DFT results

Compound, Symmetry, Case, Functional, Remark, Result
Mn₂Pt₉Bi intermetallic, P4/mmm, -, DFT (r2SCAN), -, nearest neighbours (Mn–Pt) 2.75 Å; nearest neighbours (Pt–Pt) 2.75 Å; nearest neighbours (Pt–Bi) 2.80 Å
NaFePt₂ intermetallic, Pnma, elements: metals, DFT (r2SCAN), -, energy of the cheapest swap of two unlike atoms 0.24 eV
Cd₄S₃Te, R3m, -, Stillinger-Weber (force field), -, lowest optical phonon at the zone centre (negative if imaginary) 49.63 cm⁻¹
PbCd₂ZnF₈ (lead cadmium zinc fluoride), P2/m, -, r2SCAN shifted to the HSE06 gap, -, onset of direct absorption at 1 per μm 5.27 eV; calculated onset above band gap 0.35 eV; onset of direct absorption at 10 per μm 5.47 eV; direct absorption at 589 nm 0.00 per μm; efficiency of an ideal solar cell 0.5 μm thick by direct absorption 0.0 %
NdPd₂Ge (neodymium palladium germanide), Pnma, -, DFT (r2SCAN), -, permittivity at 633 nm (ε1) -0.19; permittivity at 633 nm (ε2) 23
CdZn2STe2, C222, -2% biaxial strain in the (001) plane, MS-B86bl, -, density of states within about 0.2 eV of the Fermi level 0.008 states/eV per atom
NbCrMnGaC₂, P6̄m2, -, DFT (PBEsol), -, density 7.30 g/cm³; energy above competing phases 32 meV/atom; states at Fermi level 0.55 per eV per atom
La₂Pd₃In₅ intermetallic, Cmc2₁, -, DFT (r2SCAN), -, states at the Fermi level per eV per atom of its element (La 5d) 0.79; states at the Fermi level per eV per atom of its element (La 4f) 0.098; states at the Fermi level per eV per atom of its element (Pd 4d) 0.19; states at the Fermi level per eV per atom of its element (In 5s) 0.062; states at the Fermi level per eV per atom of its element (In 5p) 0.49
GaGeAsSe, P3m1, -, HSE06 + spin-orbit coupling, -, undoped conductivity over relaxation time (600 K) 0.00018 ×10¹⁸ per Ω m s; undoped conductivity over relaxation time (900 K) 0.012 ×10¹⁸ per Ω m s
FeCd2Ag, P4/mmm, +3% biaxial strain in the (001) plane, HSE12s, doubtful, lowest optical phonon at the zone centre (negative if imaginary) 74.08 cm⁻¹
C30H28S2, P-1, -, r2SCAN+rVV10, -, distance to the next valence band 0.75 eV
Mg2Y3Al, P-3m1, -, WC, -, elastic constant C33 120.3 GPa; elastic constant C44 26.33 GPa; Poisson's ratio (Hill average) 0.260; longitudinal speed of sound in a polycrystal 4.915 km/s; transverse speed of sound in a polycrystal 2.798 km/s; elastic Debye temperature 316.1 K